DFT results

Task: estimate the r2SCAN with HSE06 band edges result for lanthanum replacing calcium (La_Ca) in hexagonal CuCaAs (space group P6_3/mmc, no. 194) (Δμ at the growth limit of lowest defect ΔH_f).
Answer: E_f(q = +1, E_F = E_VBM) 0.74 eV